Computed values

| Formula | Space group | Theory | Calculated total gap width in the non-metallic spin channel [eV] |
|---|---|---|---|
| PuTiI4 | C2/m | r2SCAN+U+rVV10 | 3.71 |